Computed values

1. cubic Ca₆SnO₈ (space group Fm3̄m, #225), Ca interstitial: r2SCAN with HSE06 band edges (remark: further charges may be stable) (0/+2) thermodynamic transition level above the valence band edge 4.25 eV, (0/+2) thermodynamic transition level below the conduction band edge 0.65 eV
2. rhombohedral LaAlO₃, F–Si defect pair (F_{O}–Si_{Al}): r2SCAN meta-GGA (remark: at or just beyond a band edge in HSE06) (0/+2) thermodynamic transition level above the valence band edge 4.89 eV
3. triclinic Cs₃LiTi₇O₁₆ (space group P1, #1), F dopant on an O site, on the 1a site, fractional coordinates 0.15, 0.44, 0.23: HSE06 hybrid DFT (remark: further charges may be stable) (0/+1) thermodynamic transition level above the valence band edge 3.78 eV, (0/+1) thermodynamic transition level below the conduction band edge 0.78 eV
4. wurtzite BeTe, Be interstitial: HSE06 hybrid DFT (-2/-1) thermodynamic transition level above the valence band edge 2.61 eV, (-2/-1) thermodynamic transition level below the conduction band edge 0.31 eV
5. α-Al₂O₃, Ca–vacancy defect pair (Ca_{Al}–V_{Al}): PBE0 (remark: Ca_Al–v_Al can rearrange into a lower defect) (-3/-2) thermodynamic transition level above the valence band edge 2.82 eV
6. zircon-type LaVO₄, N dopant on an O site: r2SCAN with HSE06 band edges (0/+1) thermodynamic transition level above the valence band edge 1.33 eV, (0/+1) thermodynamic transition level below the conduction band edge 3.25 eV, (-1/0) thermodynamic transition level above the valence band edge 2.30 eV, (-1/0) thermodynamic transition level below the conduction band edge 2.28 eV
7. rhombohedral Lu₃ScO₆ (space group R3̄, #148), Zr dopant on a Sc site, Wyckoff site 3b, x = 0, y = 0, z = 0.5: r2SCAN with HSE06 band edges (remark: further charges may be stable) (0/+1) thermodynamic transition level above the valence band edge 5.14 eV, (0/+1) thermodynamic transition level below the conduction band edge 0.81 eV, (-1/0) thermodynamic transition level above the valence band edge 5.34 eV, (-1/0) thermodynamic transition level below the conduction band edge 0.61 eV, (-3/-1) thermodynamic transition level above the valence band edge 5.91 eV
8. 1T-TiS2 (space group P-3m1), F on S's site: r2SCAN+rVV10 with HSE06 band edges (0/+1) thermodynamic transition level above the valence band edge 0.62 eV, (0/+1) thermodynamic transition level below the conduction band edge 0.00 eV
9. rhombohedral CsMgH₃ (space group R3̄m, #166), Cu interstitial: HSE06 hybrid DFT (+1/+3) thermodynamic transition level above the valence band edge 0.42 eV, (+1/+3) thermodynamic transition level below the conduction band edge 3.26 eV, (0/+1) thermodynamic transition level above the valence band edge 3.53 eV, (0/+1) thermodynamic transition level below the conduction band edge 0.15 eV
10. rhombohedral Cd₄Te₃Se (space group R3m, #160), Se-site vacancy: r2SCAN+rVV10 with HSE06 band edges (remark: further charges may be stable) (0/+2) thermodynamic transition level above the valence band edge 0.65 eV, (0/+2) thermodynamic transition level below the conduction band edge 0.55 eV
11. orthorhombic Si₂(CN₂)N₂ (space group Aea2, #41), Mo interstitial: HSE06 hybrid DFT (-1/0) thermodynamic transition level above the valence band edge 3.69 eV, (-1/0) thermodynamic transition level below the conduction band edge 2.10 eV, (-4/-3) thermodynamic transition level above the valence band edge 5.53 eV, (-4/-3) thermodynamic transition level below the conduction band edge 0.26 eV
12. ordered inverse spinel Zn₂SnO₄ (space group P4₁22, #91), Sb dopant on a Sn site: HSE06 hybrid DFT (0/+1) thermodynamic transition level above the valence band edge 3.29 eV, (0/+1) thermodynamic transition level below the conduction band edge 0.03 eV
13. zircon-type HfSiO₄, Al dopant on a Si site: HSE06 hybrid DFT (remark: further charges may be stable) (-1/0) thermodynamic transition level above the valence band edge 0.66 eV, (-1/0) thermodynamic transition level below the conduction band edge 6.57 eV
14. monoclinic HfO₂, La–S defect pair (La_{Hf}–S_{O}): PBE0 (remark: La_Hf–S_O(+5) may not be converged; the host may rearrange around La_Hf–S_O(+3); the host may rearrange around La_Hf–S_O(+5); a level of La_Hf–S_O may be missing) (+3/+5) thermodynamic transition level above the valence band edge 1.53 eV
15. zircon-type ScPO₄ (space group I4₁/amd, #141), Sc interstitial: r2SCAN with HSE06 band edges (+2/+3) thermodynamic transition level above the valence band edge 3.68 eV, (+2/+3) thermodynamic transition level below the conduction band edge 3.02 eV, (+1/+2) thermodynamic transition level above the valence band edge 4.37 eV, (+1/+2) thermodynamic transition level below the conduction band edge 2.32 eV, (0/+1) thermodynamic transition level above the valence band edge 4.84 eV, (0/+1) thermodynamic transition level below the conduction band edge 1.86 eV
16. rhombohedral Na₃Ag₃W₂O₆F₆ (space group R3̄, #148), H interstitial: r2SCAN with HSE06 band edges (-1/+1) thermodynamic transition level above the valence band edge 2.58 eV, (-1/+1) thermodynamic transition level below the conduction band edge 1.44 eV
17. WZ InAs, Mg dopant on an In site: HSE06 hybrid DFT (-1/0) thermodynamic transition level above the valence band edge 0.04 eV, (-1/0) thermodynamic transition level below the conduction band edge 0.43 eV
18. tetragonal CdZnSe₂ (space group I4̄2d, #122), Se antisite on the Cd site: HSE06 hybrid DFT (remark: further charges may be stable) (+1/+2) thermodynamic transition level above the valence band edge 0.09 eV, (+1/+2) thermodynamic transition level below the conduction band edge 1.81 eV, (0/+1) thermodynamic transition level above the valence band edge 0.45 eV, (0/+1) thermodynamic transition level below the conduction band edge 1.45 eV, (-2/0) thermodynamic transition level above the valence band edge 1.80 eV, (-2/0) thermodynamic transition level below the conduction band edge 0.10 eV
19. rutile MgF2 (space group P42/mnm), O on F's site: HSE06 hybrid DFT (0/+1) thermodynamic transition level above the valence band edge 1.29 eV, (0/+1) thermodynamic transition level below the conduction band edge 8.19 eV, (-1/0) thermodynamic transition level above the valence band edge 5.20 eV, (-1/0) thermodynamic transition level below the conduction band edge 4.27 eV
20. Zr2N2Se (space group P63/mmc), Al on Zr's site: HSE06 hybrid DFT (-1/0) thermodynamic transition level above the valence band edge 0.01 eV, (-1/0) thermodynamic transition level below the conduction band edge 1.14 eV
21. diamond cubic Si, P–Si defect pair (P_{Si}–Siᵢ): r2SCAN meta-GGA (remark: P_Si–Si_i(0) has rearranged away from the named sites; P_Si–Si_i(-1) has rearranged away from the named sites) (-1/0) thermodynamic transition level above the valence band edge 0.47 eV
22. tetragonal CsNa₈B₂₁O₃₆ (space group I4̄, #82), H interstitial: r2SCAN with HSE06 band edges (-1/+1) thermodynamic transition level above the valence band edge 3.87 eV, (-1/+1) thermodynamic transition level below the conduction band edge 2.69 eV
23. monoclinic Ca₄Al₂Si₂O₁₁ (space group C2, #5), Li dopant on a Ca site, on the 2a site, fractional coordinates 0, 0, 0: HSE06 hybrid DFT (remark: further charges may be stable) (-1/0) thermodynamic transition level above the valence band edge 0.81 eV, (-1/0) thermodynamic transition level below the conduction band edge 5.76 eV
24. monoclinic Sr₂MgTeO₆ (space group C2/m, #12), N dopant on an O site, Wyckoff position 8j (0.02, 0.26, 0.28): r2SCAN with HSE06 band edges (0/+1) thermodynamic transition level above the valence band edge 1.38 eV, (0/+1) thermodynamic transition level below the conduction band edge 3.20 eV, (-1/0) thermodynamic transition level above the valence band edge 2.37 eV, (-1/0) thermodynamic transition level below the conduction band edge 2.22 eV
25. sulvanite Cu3NbS4 (space group P-43m), Nb on Cu's site: DD-RSH-CAM (+1/+2) thermodynamic transition level above the valence band edge 0.23 eV, (+1/+2) thermodynamic transition level below the conduction band edge 3.00 eV, (0/+1) thermodynamic transition level above the valence band edge 1.43 eV, (0/+1) thermodynamic transition level below the conduction band edge 1.79 eV, (-1/0) thermodynamic transition level above the valence band edge 2.65 eV, (-1/0) thermodynamic transition level below the conduction band edge 0.58 eV
26. triclinic Rb₄Th₂(P₂Se₆)₃ (space group P1̄, #2), Br dopant on a Se site, Wyck. 2i, x/a = 0.27, y/b = 0.03, z/c = 0.98: r2SCAN+rVV10 with HSE06 band edges (-1/+1) thermodynamic transition level above the valence band edge 1.12 eV, (-1/+1) thermodynamic transition level below the conduction band edge 1.22 eV
27. nordenskiöldine (CaSn(BO₃)₂), Ca-site vacancy: DD-RSH-CAM (+1/+3) thermodynamic transition level above the valence band edge 2.39 eV, (+1/+3) thermodynamic transition level below the conduction band edge 5.59 eV, (-1/+1) thermodynamic transition level above the valence band edge 2.64 eV, (-1/+1) thermodynamic transition level below the conduction band edge 5.34 eV, (-2/-1) thermodynamic transition level above the valence band edge 2.99 eV, (-2/-1) thermodynamic transition level below the conduction band edge 5.00 eV
28. orthorhombic CdBeSe₂ (space group Pna2₁, #33), Se interstitial: HSE06 hybrid DFT (+1/+2) thermodynamic transition level above the valence band edge 0.36 eV, (+1/+2) thermodynamic transition level below the conduction band edge 2.45 eV, (0/+1) thermodynamic transition level above the valence band edge 0.47 eV, (0/+1) thermodynamic transition level below the conduction band edge 2.34 eV, (-2/0) thermodynamic transition level above the valence band edge 2.71 eV, (-2/0) thermodynamic transition level below the conduction band edge 0.10 eV
29. 21R-SiC (space group R3m, #160), Li interstitial: HSE06 hybrid DFT (0/+1) thermodynamic transition level above the valence band edge 2.67 eV, (0/+1) thermodynamic transition level below the conduction band edge 0.07 eV
30. Cu3PSe2S2 (space group Pmn21), interstitial Cu: r2SCAN with HSE06 band edges (0/+1) thermodynamic transition level above the valence band edge 0.86 eV, (0/+1) thermodynamic transition level below the conduction band edge 0.72 eV, (-1/0) thermodynamic transition level above the valence band edge 1.06 eV, (-1/0) thermodynamic transition level below the conduction band edge 0.51 eV
31. chalcopyrite BeSnAs2 (space group I-42d), Sn on Be's site: r2SCAN with HSE06 band edges (remark: further charges may be stable) (+1/+2) thermodynamic transition level above the valence band edge 1.23 eV, (+1/+2) thermodynamic transition level below the conduction band edge 0.10 eV, (0/+1) thermodynamic transition level above the valence band edge 1.31 eV, (0/+1) thermodynamic transition level below the conduction band edge 0.03 eV
32. MgCd2Se2S (space group Cmc21), interstitial H: r2SCAN+rVV10 with HSE06 band edges (-1/+1) thermodynamic transition level above the valence band edge 1.88 eV, (-1/+1) thermodynamic transition level below the conduction band edge 0.58 eV